{"compound": "CuBC4N4", "space_group": "#215", "method": "r2SCAN+rVV10", "net magnetic moment [μB per formula unit]": 0.00}
{"compound": "TiCo3Al2", "space_group": "#123", "method": "GGA-PBEsol", "magnetic moment per formula unit [μB]": 0.40}
{"compound": "Na3Sr2UTe6", "space_group": "C2/m", "method": "r2SCAN+rVV10", "net magnetic moment [μB/formula unit]": 0.00}
{"compound": "RbMnPdF5", "space_group": "#74", "method": "PBE+U", "net magnetic moment [μB per formula unit]": 0.00}
{"compound": "Rb4SrNi3F12", "space_group": "#166", "method": "r²SCAN", "remark": "another spin order may be lower", "total spin moment [μB/formula unit]": 6.0}
{"compound": "Ta3CoAu2Zn6", "space_group": "Cmmm", "method": "PBEsol+SOC", "remark": "not the ground state", "magnetic moment per formula unit [μB]": 1.25}
{"compound": "FeIn2O5H", "space_group": "#164", "method": "r2SCAN+rVV10", "total spin moment [μB/formula unit]": 0.00}
{"compound": "rutile CrO2", "space_group": "P42/mnm", "method": "GGA-PBE", "total magnetic moment per formula unit [μB]": 2.00}